First-principles data

We ran DFT (r2SCAN) on monoclinic MgAlO(PO4) (space group No. 14) and found that its mean Mg on-site force constant is 169 N/m, its mean Al on-site force constant is 478 N/m, its mean P on-site force constant is 1067 N/m and its mean O on-site force constant is 370 N/m. When monoclinic Cu7Ge3 (space group No. 12) is calculated with DFT (r2SCAN), the interband contribution to ε2 at 0.5 eV is 112, the interband contribution to ε2 at 0.75 eV is 60, the interband contribution to ε2 at 1 eV is 41, the interband contribution to ε2 at 1.25 eV is 28, the interband contribution to ε2 at 1.5 eV is 20 and the interband contribution to ε2 at 2 eV is 15. When the 119Sn nuclear gamma resonance (NGR) spectrum of orthorhombic SnReO4Cl (space group No. 31) is calculated with r2SCAN+rVV10, the tin isomer shift referenced to SnO2 or CaSnO3 is 3.92 mm/s, the Sn Mössbauer ΔEQ is 1.12 mm/s, the EFG tensor eigenvalue Vzz for Sn is -13.2 ×10²¹ V/m² and the Sn-site field-gradient asymmetry parameter is 0.40. We ran DFT (r2SCAN) on Sr3Pd7B2 (space group R-3m) and found that its L* is 76, its CIE a* is 0.00, its CIE b* is 2 and its chroma C* is 2. When tetragonal Tl4NpO5 (space group No. 87) is calculated with r2SCAN+rVV10, the κ-weighted median phonon MFP (r2SCAN, BTE, 300 K) is 8.9 nm and the r2SCAN BTE 4ph share of heat-carrying phonon scattering at T = 300 K is 17.7 %. When YRuSi3 (space group I4mm) is calculated with DFT (r2SCAN), the mean Bader effective charge QB of Y is 1.74 e, the mean Bader effective charge QB of Ru is -1.77 e and the mean Bader effective charge QB of Si is 0.01 e. We ran DFT-PBEsol on tetragonal Ag2CdI4 (space group No. 121) and found that its min. optical phonon freq. at Γ (imag. as negative) is 32.41 cm⁻¹, its direction-averaged optical dielectric constant is 5.077, its mean long-wavelength refractive index is 2.253 and its birefringence (ne − no) is 0.006. We ran r2SCAN with HSE06 band edges on the point defect Fe_Ga in wurtzite GaN (space group No. 186) and found that its unpaired electron number in the q = +2 state is 3, its unpaired electron number in the q = +1 state is 4, its unpaired electron number in the q = 0 state is 5 and its unpaired electron number in the q = -1 state is 4. We ran DFT (r2SCAN) on orthorhombic CuPd2F6 (space group No. 61) and found that its V/N is 13 Å³/atom. We ran hybrid DFT (HSE06) on orthorhombic AgBTeSe (space group No. 24) (remark: doubtful: the cell and its end members may not have kept one structure) and found that its excess enthalpy over a mechanical mixture of I-42d AgBSe2 and I-42d AgBTe2 is 7.713 meV atom⁻¹. When rhombohedral BaLa(BO3)2 (space group No. 148) is calculated with DFT (r2SCAN), the unscreened free-carrier plasma energy ħω_p is 0.90 eV, the minimum unscreened plasma energy over polarizations is 0.65 eV, the lowest plasmon excitation energy is 0.58 eV, the energy width of the transparent range above the plasmon is 0.33 eV, the solar absorptance of an opaque sample is 89 % and the visible light transmission (VLT) through a 10 nm film is 98 %. We ran DFT (r2SCAN) on rhombohedral RbLuO2 (space group No. 166) (at 600 K) and found that its median vg (heat carriers, lowest-κ direction) is 1.7 km/s and its median relaxation time τ of the heat carriers in the most thermally resistive direction is 5.3 ps. We ran r2SCAN+rVV10 with HSE06 band edges on Si on P's site in Ba3SnP3 (space group P21/c) (site 4e at 0.34 0.03 0.08, in the growth that favours it most) (remark: further charges may be stable) and found that its formation energy with the Fermi level at midgap is 1.90 eV. When the (100) facet of monoclinic TiWNi2Si2 (space group No. 11) (12.1 Å film) is calculated with hybrid DFT (HSE06), the DOS within ~0.2 eV of EF is 0.352 states/eV per atom. We ran EAM (force field) on Ni7Ag (space group Fm-3m) (on the lattice of Pd7Ag) and found that its min. optical phonon freq. at Γ (imag. as negative) is 40.13 cm⁻¹. When a film of SrTiO3(100) [Pm-3m] on NdOCl(001) [P4/nmm] is calculated with r2SCAN+rVV10, the ideal work of separation (W_sep) is 0.66 J/m2, the shortest interfacial contact distance is 2.65 angstrom and the interface dipole (ID) is 0.85 eV. We ran DFT (r2SCAN) on Mg2NbN3 (space group R3c) and found that its formation energy from the elements is -1.0 eV/atom. When Y2Mo2O7 (space group I41/a) is calculated with r2SCAN+U, the bandgap pressure coefficient αP is -10.2 meV/GPa, the theoretical derivative of the band gap with respect to ln V is 2.00 eV, the theoretical volume deformation potential of the minimum direct band gap is 1.22 eV, the d(log moment)/d(log volume) is 0.15 and the inverse volume compressibility is 195 GPa. When inverse spinel Zn2SnO4 (space group No. 74) is calculated with r2SCAN+rVV10, the theoretical minimum direct band gap is 1.55 eV. When Ga3Al2AsP4 (space group Imm2) is calculated with DFT (LDA), the theoretical band gap is 1.4 eV. When tetragonal Sm4Si2O7S3 (space group No. 141) is calculated with DFT (r2SCAN), the me* is 1.90 mₑ. We ran DFT (r2SCAN) on Zr15N16 (space group Im-3m) and found that its V/N is 12 Å³/atom. When orthorhombic MnScInSe3 (space group No. 63) is calculated with DFT (r2SCAN), the TN is 136 K, the TMF is 296 K, the Curie–Weiss θ is -421 K, the magnon band width is 36 meV and the maximum spin wave speed c_max is 22 km/s. We ran DFT (r2SCAN) on monoclinic Zr2(PO4)2(SO4) (space group No. 9) and found that its theoretical band gap is 5.0 eV.